Simulation summary

Cd₂Cu (P4/mmm, #123)
functional: DFT (PBEsol)
volume of the conventional unit cell (Z = 2): 102.1 Å³
volume per atom: 17.02 Å³

B1 calcium oxide
functional: r2SCAN+D3(BJ)
volume of the conventional unit cell (Z = 4): 108.8 Å³

KInAs (P1̄, #2)
functional: hybrid DFT (HSE06)
volume of the conventional unit cell: 188.1 Å³
number of formula units Z: 2

CsCl-type SrCd
functional: r2SCAN+D3(BJ)
volume of the conventional unit cell: 64.16 Å³
number of atoms in the cell: 2

zinc gallate (ZnGa₂O₄) (P4₁22, #91)
functional: DFT (r2SCAN)
volume of the conventional unit cell (Z = 4): 287.0 Å³
volume per atom: 10.25 Å³

BaIrRhP2 (I-4m2)
functional: DFT (r2SCAN)
volume of the conventional unit cell: 198.8 Å³
number of atoms in the cell: 10

Mn2GeO6 (P42/mnm)
functional: DFT (r2SCAN)
volume of the conventional unit cell (18 atoms): 166.3 Å³

Pt3PdNi2Si6 (Pmm2)
functional: HISS
volume of the conventional unit cell (Z = 1): 157.9 Å³

CsK₃Ag₄Ti₂Te₈ (Amm2, #38)
functional: PET-OMat-S+D3(BJ) (machine-learned potential)
volume of the conventional unit cell: 1154 Å³
number of formula units Z: 2

CsPSO₂ (Immm, #71)
functional: DFT (LDA)
volume of the conventional unit cell (20 atoms): 447.4 Å³
volume per atom: 22.37 Å³

LuPdAl (P-62m)
functional: DFT (r2SCAN)
volume of the conventional unit cell: 170.1 Å³
number of atoms in the cell: 9

In2Al2NSb3 (P3m1)
functional: HSEsol
volume of the conventional unit cell (8 atoms): 209.9 Å³
volume per atom: 26.24 Å³

Zn3CdAs4O14 (P1)
functional: MACE-MPA-0 (machine-learned potential)
volume of the conventional unit cell: 285.7 Å³
number of formula units Z: 1
volume per atom: 12.99 Å³

natisite-type lithium vanadyl silicate
functional: r2SCANh
volume of the conventional unit cell (Z = 2): 177.5 Å³

MgHg₂ZnS₄ (P3m1, #156)
functional: DFT (PBEsol)
volume of the conventional unit cell (8 atoms): 184.5 Å³
volume per atom: 23.06 Å³

SbTe₂ (C2/m, #12)
functional: BEEF-vdW
volume of the conventional unit cell (Z = 4): 412.9 Å³

NaPbMnCl₆ (C2, #5)
functional: r2SCAN+U+rVV10
volume of the conventional unit cell (Z = 2): 465.8 Å³
volume per atom: 25.88 Å³

MgCd₅O₆ (P31m, #157)
functional: DFT (PBEsol)
volume of the conventional unit cell (12 atoms): 183.5 Å³

Cu₂CdSi₂P₄ (I4̄, #82)
functional: r2SCAN+rVV10
volume of the conventional unit cell: 342.7 Å³
number of atoms in the cell: 18

CsYMnCl6 (P312)
functional: PET-OMat-S (machine-learned potential)
volume of the conventional unit cell: 314.1 Å³
number of atoms in the cell: 9

RbPO3 (P21/c)
functional: DFT (r2SCAN)
volume of the conventional unit cell: 331.8 Å³
number of formula units Z: 4

bcc tantalum
functional: DFT (PBE)
volume of the conventional unit cell (2 atoms): 36.64 Å³
volume per atom: 18.32 Å³

Mo₃MnB₄ (Pmm2, #25)
functional: DFT (r2SCAN)
volume of the conventional unit cell: 79.44 Å³
number of atoms in the cell: 8
volume per atom: 9.930 Å³

TiRu₂O₆ (P4̄2₁m, #113)
functional: DFT (r2SCAN)
volume of the conventional unit cell (72 atoms): 753.8 Å³
volume per atom: 10.47 Å³